Simulation summary

1. C30H28N4 (P-1): r2SCAN+rVV10 unit cell volume (62 atoms) 561.7 Å³, volume per atom 9.060 Å³
2. AuZn₂ (Cmcm, no. 63): DFT-r2SCAN volume of the unit cell 183.0 Å³, number of formula units Z 4
3. Sr2TiPbO6 (I4/m): SevenNet-0+D3(BJ) (machine-learned potential) volume of the conventional unit cell 266.7 Å³, number of formula units Z 2, volume per atom 13.33 Å³
4. MgS₆Zn₅ (P3m1, no. 156): PET-OMat-S (machine-learned potential) unit cell volume (Z = 1) 248.1 Å³, volume per atom 20.67 Å³